Computed values

Ga3Al5As8 in P1; LDA (remark: doubtful: it includes the strain energy of another functional's geometry); energy relative to the Cm ordering with 50% unlike pairs: 0.225 meV atom⁻¹